Simulation summary

Task: estimate the HSE06 hybrid DFT result for indium-site palladium (PdIn) in non-crystalline In2O3 (remark: this method failed its lab check; a learned potential made the glass).
Answer: standard deviation over sites of the transition level above valence band (+1/0) 0.29 eV and standard deviation over sites of the transition level above valence band (0/-1) 0.22 eV

Task: estimate the DFT-LDA result for CdK2SiTe4 (space group Fmm2).
Answer: hole mass (harmonic mean over directions) 0.595 m_e

Q: What does r2SCAN meta-GGA give for CaCuGe2Pt (space group I-4m2)?
A: The states at Fermi level with spin-orbit coupling is 0.43 per eV per atom.

Task: estimate the HSE06 hybrid DFT result for F3Ge3O4P (space group P1).
Answer: calculated least direct gap 5.58 eV and calculated band gap with spin-orbit coupling 5.31 eV

Task: estimate the r2SCAN+U+rVV10 result for C4H12Cu3Mo2N2O10 (space group P-1).
Answer: elastic constant (C45) -8.2 GPa, elastic constant (C46) 5.4 GPa and elastic constant (C56) -2.1 GPa

Task: estimate the r2SCAN+rVV10 result for plumbous oxide (PbO) (space group Pmn21).
Answer: formation energy -1.24 eV/atom
In experiments on PbO (litharge, P4/nmm), the formation enthalpy is -217.3 kJ/mol (298 K).

Q: What does r2SCAN meta-GGA give for the (001) face of Ba2CuF6 (space group Cmce) (outermost layer half a layer of F, subsurface F, from the bulk band edges)?
A: The surface ionization energy is 6.13 eV.

Task: estimate the r2SCAN meta-GGA result for Ca2CuGa4Pd3 (space group P-4m2).
Answer: formation energy -0.65 eV/atom

Q: What does r2SCAN meta-GGA give for the (30-31) face of Mn3Pt (space group P63/mmc)?
A: The work function is 4.31 eV.

Task: estimate the r2SCAN meta-GGA result for niobium monotelluride (NbTe) (space group P63/mmc) (remark: doubtful: it includes the strain energy of another functional's geometry).
Answer: formation energy -0.16 eV/atom

Task: estimate the DFT (PBEsol) result for Co4NiTi (space group F-43m).
Answer: volume 11.4 Å³/atom

Q: What does r2SCAN meta-GGA give for AuBa6PdPt (space group P-31c)?
A: The resistivity times mean free path along worst axis is 45.7 ×10⁻¹⁶ Ω m².

Q: What does WC give for PdPt2Y (space group Cmmm)?
A: The density of states within about 0.4 eV of the Fermi level is 0.691 states/eV per atom.

Q: What does HSE06 hybrid DFT give for As2GeO5 (space group Pnma)?
A: The calculated band gap is 2.86 eV.

Q: What does r2SCAN with HSE06 band edges give for tin-site antimony (SbSn) in MgO3Sn2 (space group Pnma) (site 4c at 0.36 0.25 0.83)?
A: The unpaired electrons (charge +1) is 0.00, the unpaired electrons (charge 0) is 1, the unpaired electrons (charge -1) is 0.00 and the unpaired electrons (charge -3) is 0.00.

Q: What does r2SCAN with the gap of HSE06, with independent particles give for BeAl2SiN4 (space group Pmn21)?
A: The highest principal refractive index at 450 nm is 2.07.

Q: What does r2SCAN+rVV10 give for Ag2AlSe4Te (space group P1)?
A: The plasma frequency is 1.76 eV, the rms Fermi velocity is 2.85 ×10⁵ m/s, the resistivity times mean free path is 47.6 ×10⁻¹⁶ Ω m², the lowest plasma frequency is 1.08 eV, the highest plasma frequency is 2.16 eV and the resistivity times mean free path along best axis is 33.1 ×10⁻¹⁶ Ω m².

Q: What does r2SCAN+rVV10 give for C8H5FO4 (space group P21/m)?
A: The formation energy is -0.60 eV/atom.

Task: estimate the r2SCAN+U result for AlMnNbO5 (space group P-1).
Answer: formation energy -2.86 eV/atom

Q: What does r2SCAN meta-GGA give for NiV7 (space group I4/mmm)?
A: The shear modulus is 61.6 GPa, the Young's modulus is 167 GPa, the Poisson ratio is 0.36, the density is 6.72 g/cm³, the hydrostatic bulk modulus is 194 GPa and the universal anisotropy index is 0.28.

Q: What does r2SCAN+rVV10 with HSE06 band edges give for N on S's site in Ag2SnSeS2 (space group Cmc21)?
A: The unpaired electrons (charge +1) is 2, the unpaired electrons (charge 0) is 1 and the unpaired electrons (charge -1) is 0.00.

Q: What does r2SCAN meta-GGA give for Hf4FeCo3 (space group I4/mmm)?
A: The states at Fermi level with spin-orbit coupling is 0.44 per eV per atom and the cohesive energy with spin-orbit coupling is 5.68 eV/atom.

Task: estimate the r2SCAN meta-GGA result for BiGa2Mg5 (space group I4/mcm).
Answer: absorption of a small sphere in water (400 to 700 nm) 11 μm²/μm³ and absorption of a small sphere in water (700 to 1350 nm) 4.5 μm²/μm³

Task: estimate the r2SCAN meta-GGA result for AuPdRhY (space group Pmmm).
Answer: unscreened plasma energy of free electrons 4.48 eV, least unscreened plasma energy over polarisations 4.12 eV, lowest plasmon 12.17 eV, sunlight absorbed by an opaque piece 47 %, daylight through a 10 nm film 18 % and width of hyperbolic range 0.00 eV

Task: estimate the r2SCAN meta-GGA result for CuFeIO6 (space group Pc).
Answer: sizes of spin moments (with spin-orbit coupling, Cu) 0.67 μB and sizes of spin moments (with spin-orbit coupling, Fe) 3.84 μB

Q: What does r2SCAN+rVV10 give for vacancy-ordered double perovskite caesium hexachloroplatinate (space group Fm-3m) (at 300 K)?
A: The cubic forces at classical thermal displacements percent of harmonic is 20, the four phonon percent of heat carrying phonons scattering is 16 and the tunnelling percent of conductivity is 8.

Q: What does r2SCAN meta-GGA give for Y6C2TeS3 (space group C2/m)?
A: The shear modulus is 58.3 GPa, the Young's modulus is 143 GPa, the Poisson ratio is 0.23, the density is 5.09 g/cm³, the hydrostatic bulk modulus is 88.7 GPa and the universal anisotropy index is 0.27.

Q: What does r2SCAN+rVV10 give for Fr3BeCl5 (space group I4/mcm)?
A: The nearest neighbours (Be–Cl) is 2.04 Å and the nearest neighbours (Fr–Cl) is 3.44 Å.

Q: What does r2SCAN+rVV10 give for the (0001) face of NSTa (space group R-3m) (outermost layer S, subsurface Ta)?
A: The outer atoms move out from slab middle (S) is 0.01 Å.

Task: estimate the PET-OMat (a learned potential that was trained on PBE), at its own relaxed structure and not DFT's result for C14 Laves phase Fe2Nb (space group P63/mmc).
Answer: volume 13.1 Å³/atom

Q: What does r2SCAN+rVV10 give for Cs3S3Ti (space group P21/c)?
A: The calculated band gap is 0.81 eV.

Q: What does r2SCAN meta-GGA give for MgPt2Sc2Y (space group P-3m1)?
A: The interband ε2 (3 eV) is 9.0 and the interband ε2 (5 eV) is 7.7.